DFT results

LaEuTi2O6 (P4/mmm) by PET-OMat-S (machine-learned potential) -> volume of the conventional unit cell 123.2 Å³, number of formula units Z 1